First-principles data

## C10H14Cl4N4Zn [C2/c]
r2SCAN+rVV10 results
hole mass (at 16° from [101]): 3.6 m_e
hole mass (along b): 4.4 m_e
hole mass (at 12° from [10−1]): 7.1 m_e

## Cu2TeBr8 [C2/m]
r2SCAN+rVV10 results
volume: 31.1 Å³ per atom